| crystal | symmetry | system | functional | remark | result |
|---|---|---|---|---|---|
| MgAlBO4 | Pnma | holes | r2SCAN+SOC | - | (S²σ/τ)_max at T = 300 K 13 ×10¹⁰ W/(m K² s); (S²σ/τ)_max at T = 600 K 22 ×10¹⁰ W/(m K² s); (S²σ/τ)_max at T = 900 K 25 ×10¹⁰ W/(m K² s) |
| popovite (Cu5O2(AsO4)2) | - | - | r2SCAN+U | - | largest local moment 0.72 μB; magnetisation μ_0M 0.00 T; magnetic energy difference ΔE = E_other − E_FM (lowest-energy other order) -19 meV per magnetic atom |
| Mo2STe3 | C2/m | two-dimensional (2D) nanosheet, 1 layer | rVV10 | - | cleavage energy E_cl 0.4 J m⁻² |
| amorphous Si24Ge22S48Te6 | - | - | r2SCAN+rVV10 | a learned potential made the glass | harmonic c_V at 100 K 0.266 J/g·K; harmonic c_V at 150 K 0.350 J/g·K; harmonic c_V at 200 K 0.406 J/g·K; harmonic c_V at 250 K 0.443 J/g·K; harmonic c_V at 300 K 0.468 J/g·K; harmonic c_V at 400 K 0.498 J/g·K |
| Cu(100) (Fm-3m)/CaBr2(100) (Pnnm) interface, fit 4 | - | - | r2SCAN+rVV10 | - | shortest interatomic distance across the interface 2.48 angstrom; interfacial dipole -0.784 eV |
| Au2CdSnS4 | Pmn21 | - | GGA-PBEsol | - | CBM effective mass 0.40 mₑ |
| Ca2LaY5Te8 | P4/mmm | - | r2SCAN+rVV10 | - | shear modulus G 31 GPa; elastic modulus (E) 79 GPa |
| CuInSe2 | P-4m2 | - | GW (G₀W₀@HSE06) | - | Z factor at the valence band edge 0.74; CBM quasiparticle weight Z 0.79 |
| La5Pt2O12 | C2/m | - | r2SCAN meta-GGA | - | ⟨ω_ph⟩ 304 cm-1; Debye temperature from the first moment of the phonon density of states 583 K; widest phononic band gap 0 cm-1; zero-point energy (ZPE) 56.5 meV atom⁻¹; isochoric specific heat capacity (298 K) 0.303 J/g·K |
| In2GaNpBr6 | R3 | - | r2SCAN+rVV10 | - | closest Np–Br contact distance 2.88 angstrom; closest Ga–Br contact distance 3.06 angstrom; closest In–Br contact distance 3.22 angstrom |
| Ti6BSe2 | P-62m | - | r2SCAN meta-GGA | - | EFG tensor eigenvalue V_zz for B -0.89 ×10²¹ V/m²; B-site field-gradient asymmetry parameter 0.00; B quadrupolar coupling constant C_Q (absolute value) 0.878 MHz; maximum boron nuclear quadrupole resonance (NQR) frequency 0.439 MHz; EFG tensor eigenvalue V_zz for Se -3.52 ×10²¹ V/m²; Se-site field-gradient asymmetry parameter 0.00 |
| K2Y2ZrSe6 | C2/m | - | r2SCAN+rVV10 | - | closest Zr–Se contact distance 2.72 angstrom; closest Y–Se contact distance 2.85 angstrom; closest K–Se contact distance 3.25 angstrom |
| BaAgTe2Se4 | I-42m | - | r2SCAN+rVV10 | - | reflectance at 450 nm 32 %; reflectance at 550 nm 34 %; reflectance at 633 nm 40 %; reflectance at 650 nm 41 % |
| pyrochlore Y2Ge2O7 | Fd-3m | Vac_Ge defect, in the growth that favours it most | r2SCAN with HSE06 band edges | - | energy of defect formation with the Fermi level at the gap centre 6.45 eV |
| V7Ni | Im-3m | - | r2SCAN meta-GGA | - | slope of ln(magnetic moment) vs. ln(volume) 9.07; incompressibility K 177 GPa |
| CoH4C6O3 | P-1 | - | r2SCAN+SOC | - | valence-band spin splitting Δ_v 0.00 meV; valence-band spin-splitting constant 0.00 eV Å; magnitude of the conduction-band spin splitting 0.00 meV; CB spin-splitting coefficient α 0.00 eV Å |